At the r2SCAN level, TaMoSn in P4/nmm, tetragonal shows a volume of the unit cell of 112.2 Å³ and a number of atoms in the cell of 6.

At the r²SCAN+rVV10 level, NaInBr4 in I-4, tetragonal shows a volume of the unit cell of 432.4 Å³ and a number of formula units Z of 2.

At the PET-OMat-S (machine-learned potential) level, Mg4BC in P3m1, trigonal shows a volume of the unit cell (6 atoms) of 89.37 Å³.

At the r2SCAN level, CaMgAl in Imma shows a volume of the unit cell of 290.4 Å³ and a number of formula units Z of 4.